{"formula": "cubic Ni6PtSb", "sg": "Fm-3m", "xc": "r2SCAN", "lightness (L*)": 84, "CIE 1976 a* coordinate": -1, "CIE b*": 7, "CIELAB chroma": 7}
{"formula": "HfZr9In2", "sg": "P4/mmm", "xc": "r2SCAN", "lightness (L*)": 80, "CIE 1976 a* coordinate": 1, "CIE b*": 3, "CIELAB chroma": 3}
{"formula": "rhombohedral InGaO2", "sg": "R-3m", "xc": "r2SCAN", "lightness (L*)": 69, "CIE 1976 a* coordinate": -3, "CIE b*": -7, "CIELAB chroma": 8}
{"formula": "SrMgSn2", "sg": "P4/mmm", "xc": "r2SCAN", "lightness (L*)": 86, "CIE 1976 a* coordinate": 1, "CIE b*": 3, "CIELAB chroma": 4}
{"formula": "orthorhombic Sr3Zn8", "sg": "Immm", "xc": "r2SCAN", "lightness (L*)": 88, "CIE 1976 a* coordinate": 1, "CIE b*": 5, "CIELAB chroma": 5}
{"formula": "tetragonal V3Ru2Rh", "sg": "P4/mmm", "xc": "r2SCAN", "lightness (L*)": 80, "CIE 1976 a* coordinate": 4, "CIE b*": -1, "CIELAB chroma": 4}
{"formula": "LuRhAl", "sg": "Pnma", "xc": "r2SCAN", "lightness (L*)": 77, "CIE 1976 a* coordinate": 4, "CIE b*": -4, "CIELAB chroma": 6}
{"formula": "Hf2Ir2Al", "sg": "Immm", "xc": "r2SCAN", "lightness (L*)": 71, "CIE 1976 a* coordinate": 12, "CIE b*": 3, "CIELAB chroma": 12}
{"formula": "WMo3", "sg": "Cmmm", "xc": "r2SCAN", "lightness (L*)": 81, "CIE 1976 a* coordinate": 1, "CIE b*": -1, "CIELAB chroma": 1}
{"formula": "tetragonal TiMn2C", "sg": "P4/nmm", "xc": "r2SCAN", "lightness (L*)": 74, "CIE 1976 a* coordinate": 1, "CIE b*": 1, "CIELAB chroma": 2}
{"formula": "ZrZn2Si", "sg": "P4/mmm", "xc": "r2SCAN", "lightness (L*)": 77, "CIE 1976 a* coordinate": 2, "CIE b*": -5, "CIELAB chroma": 5}
{"formula": "LaCuSi", "sg": "P-6m2", "xc": "r2SCAN", "lightness (L*)": 71, "CIE 1976 a* coordinate": 3, "CIE b*": -1, "CIELAB chroma": 4}
{"formula": "orthorhombic Zr2GaAl5", "sg": "Pbam", "xc": "r2SCAN", "lightness (L*)": 73, "CIE 1976 a* coordinate": 2, "CIE b*": -4, "CIELAB chroma": 5}
{"formula": "orthorhombic LaCu3Ge", "sg": "Cmcm", "xc": "r2SCAN", "lightness (L*)": 77, "CIE 1976 a* coordinate": 7, "CIE b*": 9, "CIELAB chroma": 12}
{"formula": "monoclinic BaNiP", "sg": "P2_1/c", "xc": "r2SCAN", "lightness (L*)": 69, "CIE 1976 a* coordinate": 7, "CIE b*": 7, "CIELAB chroma": 10}
{"formula": "Sr2Ni4GeAs3", "sg": "P-4m2", "xc": "r2SCAN", "lightness (L*)": 74, "CIE 1976 a* coordinate": -1, "CIE b*": 25, "CIELAB chroma": 25}